Computed values

Within r2SCAN+rVV10, C2H5N11O2 (P-1, No. 2) is found to have an energy above the convex hull of 477 meV/atom, a cohesive energy Ec of 4.19 eV atom⁻¹ and a crystallographic density Dx of 1.79 g/cm³.
Within r2SCAN, ZrAl2B28 (P1) is found to have an energy above the convex hull of 3 meV/atom, a cohesive energy Ec of 6.13 eV atom⁻¹ and a crystallographic density Dx of 3.05 g/cm³.